Simulation summary

Crystal & Space group & Method & Result \\
\hline
Pd$_4$Zn$_2$As & #123 & r2SCAN & volume of the unit cell (Z = 1) 106.7 Å³ \\
Y2FeAl3 & R-3m & PBE & volume of the unit cell (hexagonal axes, 18 atoms) 347.0 Å³ \\